r2SCAN meta-GGA predicts that ordered Ta$_{0.25}$Nb$_{0.75}$Ir (Pmma, no. 51) has an electronic density of states N(E$_F$) with SO coupling of 0.86 per eV per atom and an E$_{coh}$ with spin-orbit coupling of 7.10 eV/atom.

r2SCAN+rVV10 gives Ge2 La6 P1 S3 (C2/m, no. 12) a stiffness coefficient c$_{46}$ of -9.0 GPa.

r2SCAN+U+rVV10 predicts that Rb$_2$LiCrBr$_6$ (rubidium lithium chromium bromide) (P-3m1, no. 164) has an electron density-of-states effective mass of 5.8 m_0, a N$_C$ (300 K) of 3.5e+20 per cm³, an energy difference from the first conduction band to the next with the same spin of 0.11 eV, a hole mass of 1.4 m_0, a valence band DOS mass of 1.3 m_0 and a VB effective density of states at 300 K of 3.8e+19 per cm³.

r2SCAN meta-GGA gives a self-localized electron in LaMg$_2$NbN$_4$ (lanthanum magnesium niobium nitride) (Pmn2$_1$, no. 31) (remark: no self-trapped carrier was found) a self-trapping energy E$_{ST}$ of 0.00 eV.

r2SCAN+U predicts that Cr1 O7 P2 (C2/c, no. 15) has an absolute difference between majority- and minority-spin VBM energies of 0.44 eV and an absolute difference between majority- and minority-spin CBM energies of 2.20 eV.

r2SCAN meta-GGA predicts that Ca$_2$Ni$_3$Si$_5$ (calcium nickel silicide) (Ibam, no. 72) has a principal EFG component V$_{zz}$ at the Ca site of 1.26 ×10²¹ V/m², a η of the EFG at Ca of 0.33, a Ca NQCC (absolute value) of 1.24 MHz and a frequency of the uppermost Ca NQR line of 0.263 MHz.

G0W0@r2SCAN gives InO (indium oxide) (I4/mmm, no. 139) a calculated E$_g$^QP (G₀W₀) of 1.82 eV.

r2SCAN meta-GGA predicts that BiRhTe (bismuth rhodium telluride) (P2$_1$3, no. 198) (remark: signs depend on the cell's orientation) has a piezoelectric constant e$_{14}$ of -0.27 C/m².